Computed values

## GaCl$_{2}$I in P-1, at a pressure of 0.5 GPa
r²SCAN+D3(BJ) results
lowest optical phonon at the zone centre (negative if imaginary): 39.11 cm⁻¹

## Sr$_{2}$SiF$_{8}$ in C2/m, uniaxial [001] strain of +3%
DFT (PBEsol) results
lowest optical phonon at the zone centre (negative if imaginary): 75.89 cm⁻¹

## RhCo$_{2}$Si in P-3m1
r2SCAN meta-GGA results
largest atomic moment: 1.87 μB
magnetisation: 0.00 T
size of the spin polarisation at Fermi level: 0.00 %
lead of parallel spins over the best other order: -5 meV per magnetic atom

## RuAgCo in P2/m
r2SCAN meta-GGA results
density of states within about 0.4 eV of the Fermi level: 0.837 states/eV per atom
spin polarisation near the Fermi level: -18.68 %
largest spin moment on one atom: 2.164 μB

## TlHg in Pm-3m
r2SCAN meta-GGA results
mean interband ε2 from 800 to 2500 nm: 9.9

## La4Ga3Si3BrF in R3m
a learned potential, on a structure that the potential relaxed and DFT didn't results
volume by a learned potential, on a structure that it relaxed and DFT didn't: 22.81 Å³ per atom
formation energy by a learned potential, on a structure that it relaxed and DFT didn't: -1.294 eV per atom
energy above rivals by a learned potential, on a structure that it relaxed and DFT didn't: 83 meV per atom

## InNaSi$_{2}$O$_{6}$ in C2/c, 600 K
r2SCAN meta-GGA results
frequency below which heat is carried in 100 nm grains (50%): 115 cm-1
frequency below which heat is carried in 100 nm grains (90%): 690 cm-1

## FeNi5Pd6 in P2/m
r2SCAN meta-GGA results
nearest neighbours (Ni–Pd): 2.61 Å
nearest neighbours (Fe–Pd): 2.62 Å

## vanadium pentoxide (V$_{2}$O$_{5}$) in C2/m, substitutional manganese on the vanadium site ($\mathrm{Mn_{V}}$)
r²SCAN+rVV10, against HSE06's band edges results
defect's donor level, below the conduction-band bottom: 1.85 eV
defect's acceptor level, above the valence-band top: 2.34 eV
defect's deepest level, from the nearer band edge: 1.28 eV

## LaSr$_{2}$F$_{8}$ in Immm
r2SCAN meta-GGA results
mean electron effective mass: 5.90 m_e

## TiVO4 in Cmmm
r²SCAN+U results
volume: 10 Å³/atom

## CsW2O6 in Fd-3m
r2SCAN meta-GGA results
volume: 15 Å³/atom